DFT results

We ran HSE06 with spin–orbit coupling on an AlₓGa₁₋ₓAs (x = 0.625)/GaAs heterostructure, pseudomorphic on GaAs(110) and found that its electron barrier from the first layer into the second is -0.293 eV, its hole barrier from the first layer into the second is -0.354 eV, its calculated first layer's gap is 1.952 eV and its calculated second layer's gap is 1.304 eV.